Compound  Space group  Method  Result
TiV2Te6  P-1  r²SCAN+rVV10  single-layer total magnetization 2.8 μB per formula unit; layer thickness between outermost atomic planes 3.61 Å; centre-to-centre layer separation in the crystal 6.92 Å; nearest atom-pair distance across the interlayer gap 4.00 Å
AgCrP2Se6  C2  r²SCAN+rVV10  single-layer total magnetization 3 μB per formula unit; layer thickness between outermost atomic planes 3.39 Å; monolayer strain on release from the crystal 0.0 %; centre-to-centre layer separation in the crystal 6.73 Å; nearest atom-pair distance across the interlayer gap 3.84 Å